Computed values

formula, space group, theory, remark, energy of mixing from HfMoS2Te2 and HfWS2Te2 in the P3m1 structure [meV/atom]
Hf2MoWS4Te4, Cm, PET-OMAD-S (machine-learned potential), doubtful: it includes the strain energy of another functional's geometry, -1.545